Calculated properties

tetragonal intermetallic La₂Ag₃GaAl₄ [P4̄m2, tetragonal] was studied in r2SCAN, where its ε2 at 3 eV excluding the intraband (Drude) term equals 11 and its ε2 at 5 eV excluding the intraband (Drude) term equals 7.4.